Calculated properties

Within r²SCAN, quasi-harmonic to first order, at constant pressure, with the electrons' part, if any, Al$_{2}$CdS$_{4}$ in Cmcm is found to have a r2SCAN isobaric heat capacity at 300 K of 151.2 J/(mol K).
Within r²SCAN, quasi-harmonic to first order, at constant pressure, with the electrons' part, if any, Fe13Co3 in P4/mmm is found to have a r2SCAN isobaric heat capacity at 300 K of 373 J/(mol K).
InNi$_{3}$ in P6$_{3}$/mmc was studied in r²SCAN, quasi-harmonic to first order, at constant pressure, with the electrons' part, if any, where its r2SCAN isobaric heat capacity at 300 K equals 98.0 J/(mol K).
CdRh$_{3}$B in Pm$\bar{3}$m was studied in r²SCAN, quasi-harmonic to first order, at constant pressure, with the electrons' part, if any, where its r2SCAN isobaric heat capacity at 300 K equals 114.5 J/(mol K).
Within r²SCAN, quasi-harmonic to first order, at constant pressure, with the electrons' part, if any, Eu2IrGa3 in P63/mmc is found to have a r2SCAN isobaric heat capacity at 300 K of 151.8 J/(mol K).
phenakite-type Be$_{2}$GeO$_{4}$ was studied in r²SCAN, quasi-harmonic to first order, at constant pressure, with the electrons' part, if any, where its r2SCAN isobaric heat capacity at 300 K equals 104.3 J/(mol K).
Within r²SCAN+rVV10, quasi-harmonic to first order, at constant pressure, with the electrons' part, if any, SrMg2Bi2 in P-3m1 is found to have a r2SCAN isobaric heat capacity at 300 K of 121.5 J/(mol K).
AlB2-type UB$_{2}$ was studied in r²SCAN, quasi-harmonic to first order, at constant pressure, with the electrons' part, if any, where its r2SCAN isobaric heat capacity at 300 K equals 52.8 J/(mol K). In the lab, it shows a heat capacity of 13.693 cal/(mol K) (298 K).